First-principles data

LaSc3 in P-6m2; HSE06; compression modulus 45 GPa
tetragonal RhCoFe2N in P4/mmm; r²SCAN; shear modulus G 98.2 GPa; elastic modulus (E) 256 GPa; Poisson's ratio σ 0.30; calculated density 8.59 g/cm³; K 217 GPa; universal anisotropy factor AU 0.21
hexagonal LiCaAs in P-6m2; HSE06; computed Eg (direct) 1.819 eV
monoclinic KH3PO3F in P2_1/c, electrons in the conduction band; HSE06 + spin-orbit coupling; 300 K Seebeck coefficient when doped to 1e+18 carriers per cubic centimeter -645 μV/K; 300 K Seebeck coefficient when doped to 1e+19 carriers per cubic centimeter -447 μV/K; 300 K Seebeck coefficient when doped to 1e+20 carriers per cubic centimeter -250 μV/K; 300 K Seebeck coefficient when doped to 1e+21 carriers per cubic centimeter -80 μV/K
monoclinic La6TeSe3S2 in C2/m; r2SCAN+rVV10; centre of gravity of the occupied Te 5p states with respect to the Fermi energy -4.00 eV; occupation n_4p per Se atom 4.5; centre of gravity of the occupied Se 4p states with respect to the Fermi energy -4.36 eV; occupation n_3p per S atom 4.5; centre of gravity of the occupied S 3p states with respect to the Fermi energy -4.71 eV
tetragonal MnCs3H5 in I4/mcm, gap: own, wavelength: 365, period: 100, width: 30, height: 150; Meep, on r2SCAN; wire-grid polarisation extinction ratio for 365 nm light 2.8 dB; 365 nm transmittance as a wire-grid polarizer 86 %
triclinic C10H8Cl3N3OS in P-1; r2SCAN+rVV10; minimum carbon–hydrogen bond distance d_min 1.09 Å; minimum carbon–nitrogen bond distance d_min 1.32 Å; nearest-neighbour spacing d(C–C) 1.38 Å; minimum carbon–oxygen bond distance d_min 1.42 Å; minimum nitrogen–sulfur bond distance d_min 1.60 Å; minimum carbon–chlorine bond distance d_min 1.70 Å
triclinic SbOF3 in P-1, O_F, lattice site 2i, frac. coords [0.23, 0.56, 0.52]; r2SCAN+rVV10 with HSE06 band edges (remark: further charges may be stable); acceptor ionization energy (0/-1) 2.30 eV; transition level ε(0/-1) measured down from the CBM 2.60 eV